Simulation summary

## KSrRhNbO₆ (space group Fdd2), j: 0.2, double counting: following, bands: pbesol, kelvin: 600
PBEsol+DMFT at 600 K with J = 0.2 eV results
magnetic ions' share of the states at the poorer edge of the gap by DMFT, taken as 0 if there is no gap or a wide band sets it: 0.00 %

## HfCuIn (space group P6₃mc)
r²SCAN results
absorption of a small sphere in water (400 to 700 nm): 13 μm²/μm³
absorption of a small sphere in water (700 to 1350 nm): 4.3 μm²/μm³

## SrIn₂Ga₂ (space group I4/mmm)
r²SCAN results
states at the Fermi level: 0.20 per eV per atom

## olivine-type sodium lutetium germanate
r²SCAN results
electron density of states mass: 0.42 m_e
effective density of conduction states at 300 K: 6.9e+18 per cm³
distance to the next conduction band: 1.24 eV
hole mass: 4.3 m_e
hole density of states mass: 5.8 m_e
effective density of valence states at 300 K: 3.5e+20 per cm³

## molybdenum sesquisulfide (space group P2₁/m)
BEEF-vdW results
formation energy: -0.7 eV/atom
expt.: formation enthalpy -407.1 kJ/mol (monoclinic, 298 K)

## gallium(II) sulfide (space group R3̄m), F_S defect
r²SCAN+rVV10 with HSE06 band edges results
remark: further charges may be stable
transition level above valence band (+1/-1): 1.23 eV
transition level below conduction band (+1/-1): 1.19 eV

## 2H-molybdenum disulfide (space group P6₃/mmc), Se_S–Cl_S
r²SCAN results
remark: Cl_S–Se_S(0) has its parts in two layers
binding energy (positive if they attract) (Cl_S(0) + Se_S(0) → Cl_S–Se_S(0)): -0.02 eV

## Co₂Ni₅ (space group C2/c)
r²SCAN results
nearest neighbours (Co–Co): 2.43 Å
nearest neighbours (Ni–Ni): 2.44 Å
nearest neighbours (Co–Ni): 2.45 Å

## amorphous O₀.₇₁₄₃Ta₀.₂₈₅₇, v_O defect
HSE results
remark: this method missed its lab check; a learned potential made the glass; only 2 of 12 sites gave a value
standard deviation over sites of the vertical level above valence band (charge +2 to +1): 0.03 eV
standard deviation over sites of the vertical level above valence band (charge -1 to -2): 0.16 eV

## C8H8Cl2N2 (space group P21/c)
r²SCAN+rVV10 results
nearest neighbours (H–N): 1.04 Å
nearest neighbours (C–H): 1.08 Å
nearest neighbours (C–N): 1.33 Å
nearest neighbours (C–Cl): 1.81 Å
nearest neighbours (H–Cl): 2.00 Å

## Sr8Au2N (space group C2/m)
r²SCAN+rVV10 results
net spin moment (with spin-orbit coupling): 0.85 μB per formula unit

## Ce(TeO₃)₂ (space group P2₁/c)
r²SCAN results
elastic constant (C44): 32.3 GPa
elastic constant (C55): 21.1 GPa
elastic constant (C66): 25.1 GPa
elastic constant (C15): 8.3 GPa
elastic constant (C25): 2.9 GPa
elastic constant (C35): -2.7 GPa

## K₃CrO₈ (space group I4̄2m), Ba_K defect (12-fold site), sublattice concentration 1/6
WC results
remark: doubtful: it includes the strain energy of another functional's geometry
substitution energy: -1.3 eV

## ordered K₀.₇₅Na₀.₂₅Si (space group P2₁/c)
r²SCAN results
bulk over shear modulus: 1.79
longitudinal sound speed: 4.33 km/s
transverse sound speed: 2.45 km/s
mean sound speed: 2.72 km/s
Debye temperature: 259 K
minimum lattice thermal conductivity: 0.52 W/(m K)

## Nb₂VRh (space group P4/mmm)
r²SCAN results
lowest optical phonon at the zone centre (negative if imaginary): 119.0 cm⁻¹

## Pd₂PtAg (space group Cmmm)
r²SCAN results
permittivity at 633 nm (ε1): -13
permittivity at 633 nm (ε2): 15